Computed values

Task: estimate the r2SCAN result for Y3HfP4 (space group Cmmm).
Answer: unscreened Drude plasma energy 4.17 eV, lowest volume plasmon energy Ep 1.07 eV, energy width of the transparent range above the plasmon 0.00 eV, absorptance averaged over the solar spectrum in the opaque limit 60 %, visible transmittance T_vis at a film thickness of 10 nm 40 % and spectral width of the hyperbolic regime 0.00 eV

Task: estimate the r2SCAN result for GaAl5 (space group Cmmm).
Answer: unscreened Drude plasma energy 11.47 eV, lowest principal unscreened plasma frequency 10.99 eV, lowest volume plasmon energy Ep 15.41 eV, LSPR quality factor −ε′/ε″ (λ = 633 nm) 1.7, absorptance averaged over the solar spectrum in the opaque limit 10 % and visible transmittance T_vis at a film thickness of 10 nm 6 %